Calculated properties

DFT-r2SCAN run on BaMgIrGa2 (P4/mmm, No. 123) finished: mean Bader basin volume (Ba) = 29.5 Å³, mean Bader basin volume (Mg) = 9.0 Å³, mean Bader basin volume (Ir) = 35.3 Å³, mean Bader basin volume (Ga) = 22.3 Å³
DFT-r2SCAN run on AlAm3S6 (Cmc2_1, No. 36) finished: mean Bader basin volume (Al) = 5.3 Å³, mean Bader basin volume (Am) = 20.4 Å³, mean Bader basin volume (S) = 29.2 Å³
r²SCAN+rVV10 run on TlHgAuTe2 (P2/c, No. 13) finished: mean Bader basin volume (Tl) = 28.6 Å³, mean Bader basin volume (Hg) = 28.6 Å³, mean Bader basin volume (Au) = 29.2 Å³, mean Bader basin volume (Te) = 35.3 Å³
r²SCAN+rVV10 run on C18H9BBrF2N3 (P-1) finished: mean Bader basin volume (C) = 9.8 Å³, mean Bader basin volume (H) = 6.5 Å³, mean Bader basin volume (B) = 1.2 Å³, mean Bader basin volume (N) = 15.6 Å³, mean Bader basin volume (Br) = 36.2 Å³, mean Bader basin volume (F) = 16.2 Å³